DFT-r2SCAN gives neutral magnesium on the silicon site (5-fold site) in Sr<sub>2</sub>MgPd<sub>4</sub>Si<sub>3</sub> (P-4m2, tetragonal) (40-atom cell) an average outward movement of the atoms coordinating the defect site of 0.294 Å and a maximum host-atom displacement Δr<sub>max</sub> of 0.339 Å.
DFT-r2SCAN predicts that VNi12Sn3 (P4/mmm) has a number of electrons in occupied 3d states per V atom of 3.9, a vanadium 3d band centre (filled states only, Fermi level at zero) of -3.01 eV, a number of electrons in occupied 3d states per Ni atom of 8.9, a nickel 3d band centre (filled states only, Fermi level at zero) of -2.10 eV, a number of electrons in occupied 5s states per Sn atom of 1.5 and a tin 5s band centre (filled states only, Fermi level at zero) of -8.80 eV.
DFT-r2SCAN predicts that TaVC (P3m1, trigonal) has an average volume per atom of 12.4 Å^3/atom.
DFT-r2SCAN predicts that K<sub>4</sub>UO<sub>2</sub>(PO<sub>4</sub>)<sub>2</sub> (P4<sub>2</sub>/nmc, tetragonal) has an E<sub>hull</sub> of 0.0 meV per atom, a cohesive energy of the solid of 5.29 eV/atom, a ρ of 3.63 g/cm3 and an energy of formation including the spin-orbit interaction of -2.707 eV/atom.
r2SCAN with HSE06 band edges gives an oxygen-on-nitrogen substitution in LiBeN (P2<sub>1</sub>/c, monoclinic) (in the growth that favours it most) a ΔE<sub>f</sub>(q = +1) with the Fermi energy at the VBM of -1.96 eV.
r2SCAN+rVV10 with HSE06 band edges gives titanium dioxide (100) (P4<sub>2</sub>/mnm) on an iridium trifluoride (11-20) (R-3c) substrate a valence band step from IrF<sub>3</sub> to TiO<sub>2</sub> of -1.31 eV and a conduction band step from IrF<sub>3</sub> to TiO<sub>2</sub> of -1.16 eV.
DFT-r2SCAN predicts that Y<sub>3</sub>MgIr<sub>8</sub> (R3m, rhombohedral) has an imaginary part of the interband dielectric function at 0.5 eV of 81, an imaginary part of the interband dielectric function at 0.75 eV of 77, an imaginary part of the interband dielectric function at 1 eV of 59, an imaginary part of the interband dielectric function at 1.25 eV of 50, an imaginary part of the interband dielectric function at 1.5 eV of 43 and an imaginary part of the interband dielectric function at 2 eV of 38.
DFT-r2SCAN gives tau-boride Co<sub>21</sub>Al<sub>2</sub>B<sub>6</sub> a total magnetic moment per atom of 0.90 μB per atom.